DFT results

When TbRbSe2 in R-3m is calculated with vdW-DF-cx, the conventional cell volume (hexagonal axes, 12 atoms) is 360.4 Å³ and the volume per atom is 30.03 Å³.
We ran r2SCAN+U on Ir2MnO5 in C2/m and found that its conventional cell volume (Z = 20) is 1746 Å³.
When Ir6FeTa in Pmma is calculated with GGA-PBEsol (remark: not the ground state), the conventional cell volume is 226.2 Å³ and the number of formula units Z is 2.
We ran r²SCAN on ScCo5P3 in Pnma and found that its conventional cell volume (36 atoms) is 413.3 Å³.
When Bi9In6K11 in P-1 is calculated with r2SCAN+rVV10, the conventional cell volume (Z = 2) is 1877 Å³.
We ran DFT-LDA on Ir7In in Fm-3m and found that its conventional cell volume (Z = 4) is 460.4 Å³ and its volume per atom is 14.39 Å³.
We ran mBEEF on ZnLaPt2Al2 in P-3m1 and found that its conventional cell volume is 112.0 Å³ and its number of atoms in the cell is 6.
We ran r2SCAN+rVV10 on Sr3Po2Se in P-3m1 and found that its conventional cell volume (Z = 1) is 217.5 Å³.
When 87R-SiC in R3m is calculated with r2SCAN+D4, the conventional cell volume (hexagonal axes) is 1786 Å³ and the number of atoms in the cell is 174.
When NiCo2FeZr2Si4 in P-4m2 is calculated with r²SCAN, the conventional cell volume (10 atoms) is 135.2 Å³ and the volume per atom is 13.52 Å³.
We ran PET-OMat-S (machine-learned potential) on Ba2GeTe4 in P2_1/m and found that its conventional cell volume (14 atoms) is 553.9 Å³.
We ran PET-OMat-S (machine-learned potential) on Sn2ZrHf3 in P-4m2 and found that its conventional cell volume is 136.4 Å³, its number of formula units Z is 1 and its volume per atom is 22.73 Å³.